First-principles data

CrNiS4Ti in Cm by r2SCANh -> M_tot per f.u. 0.00 μ_B
Fe3Mn3Si2 in P-6m2 by GGA-PBEsol (remark: another spin order may be lower) -> M_tot per f.u. 7.96 μ_B
I7MnTl4 in P21/m by r2SCAN+U+rVV10 -> M_tot per f.u. 4.98 μ_B
I6NaU in C2 by r2SCAN+U -> M_tot per f.u. 0.00 μ_B
Cu2Ge2Sm in I4/mmm by WC (remark: not the ground state) -> M_tot per f.u. 5.66 μ_B
B4NTi3 in R-3m by GGA-PBE -> M_tot per f.u. 0.00 μ_B
NiAs-type CrSb in P63/mmc by DFT-LDA (remark: other calculations of this phase find no net moment) -> M_tot per f.u. 2.53 μ_B
Y3ThSb4 in Cmmm by r2SCAN+rVV10 -> M_tot per f.u. 0.00 μ_B
Co5Cu in Cmmm by optB88-vdW (remark: another spin order may be lower) -> M_tot per f.u. 8.04 μ_B
CoLi3Ni2O6 in C2/m by r2SCAN+U -> M_tot per f.u. 2.00 μ_B
Na2Zn(CO3)2 in R-3 by r²SCAN -> M_tot per f.u. 0.00 μ_B
Br4LiSb in P2/m by HSE06+D3 -> M_tot per f.u. 0.00 μ_B
MgOY3 in Pm-3m by r²SCAN -> M_tot per f.u. 0.00 μ_B
Hf4FeNi in I422 by r²SCAN -> M_tot per f.u. 0.00 μ_B
F2FeO2Sr2 in I4/mmm by LDA+U (remark: another spin order may be lower) -> M_tot per f.u. 4.00 μ_B
CsCu2F7K2 in I4/mmm by r2SCAN+U -> M_tot per f.u. 0.00 μ_B